Simulation summary

DFT-HSE06 run on Rb₃Br₂Cl (Immm) finished: computed bandgap energy = 5.66 eV
DFT-HSE06 run on barium digermanate (C2/c) finished: computed bandgap energy = 4.98 eV
DFT-HSE06 run on MgWC2 (I-42d) finished: computed bandgap energy = 0.52 eV
DFT-HSE06 run on RbIn₅Br₆ (C2/m) finished: computed bandgap energy = 2.14 eV
DFT-r2SCAN run on ordered Sc₀.₅In₀.₂₅Al₀.₂₅N (P4mm), (110) surface plane, film 8.9 angstroms in thickness finished: computed bandgap energy = 1.36 eV
DD-RSH-CAM with spin-orbit coupling run on ordered Ge₀.₆₂₅Si₀.₃₇₅S₂ (P1) finished: computed bandgap energy = 3.44 eV
r2SCAN+rVV10 run on YBiO4 (P2/c) finished: computed bandgap energy = 1.17 eV
MGGAC run on Zr₅RuFe₄ (P4/mmm), using the Ti₅RuFe₄ cell parameters finished: computed bandgap energy = 0.00 eV
DFT-HSE06 run on NbV5(PO4)6 (P1) finished: computed bandgap energy = 1.86 eV
DFT-PBEsol run on Pt₃CuNiAl₃ (I4mm) finished: computed bandgap energy = 0.00 eV
DFT-HSE06 run on Ca₄Bi₂O₉ (P3̄c1) finished: computed bandgap energy = 3.14 eV
DFT-HSE06 run on LaCu₃Al₂ (P6/mmm) finished: computed bandgap energy = 0.00 eV
LDA (VWN) run on In3Al2AsSb4 (I-4m2) finished: computed bandgap energy = 0.00 eV
r2SCAN+U run on ZnMnWO₆ (P4₂nm) finished: computed bandgap energy = 1.56 eV
DFT-HSE06 run on rutile tin(IV) oxide finished: computed bandgap energy = 2.92 eV [experimental value: band gap = 3.54 eV (tetragonal, 300 K)]
DFT-HSE06 run on Ru₂AuAl₃, (110) thin film, thickness: approx. 11 Å, indexing: ordered cell, substitution: In for outermost Al finished: computed bandgap energy = 0.00 eV
DFT-r2SCAN run on CdZn₂SeTeS (Cm) finished: computed bandgap energy = 0.98 eV
vdW-DF2 run on HfGa2-type TiAl₂ finished: computed bandgap energy = 0.00 eV
DFT-PBEsol run on HfZnNiAl (F4̄3m) finished: computed bandgap energy = 0.00 eV
DFT-HSE06 run on Sc₃HfC₂Sb₂ (P3m1) finished: computed bandgap energy = 0.00 eV
DFT-HSE06 run on Na₂Mn(CO₃)₂ (R3̄) finished: computed bandgap energy = 5.13 eV
DFT-HSE06 run on CsAg₂SbCl₆ (R3) finished: computed bandgap energy = 3.92 eV
WC run on Sc3Pd2Al3Si (P-62m), (10-10) surface, 6.1 Å film finished: computed bandgap energy = 0.00 eV
DFT-HSE06 run on tin monocarbide (R3m) finished: computed bandgap energy = 1.62 eV